## trigonal YSi3O (#164)
DFT-r2SCAN results
shear modulus G: 69 GPa
Young's modulus: 170 GPa

## orthorhombic BaTiO3(010) on a tetragonal CuAlSe2(110) substrate
r2SCAN+rVV10 results
separation work: 1.33 J m⁻²
shortest interfacial contact distance: 1.77 Å
interface dipole: -1.64 eV

## tetragonal Ni2ZnAl intermetallic (#123)
DFT-r2SCAN results
plasma frequency along the a axis: 6.3 eV
Drude plasma energy ħω_p in the c direction: 6.3 eV

## CaTaRh (P4/nmm)
DFT-r2SCAN results
wavelength of the dip in R(λ): 480 nm
reflectance at the dip: 34 %